DFT results

Ca2FeO4 (#55) by r2SCAN+U => states at the Fermi level 0.029 per eV per atom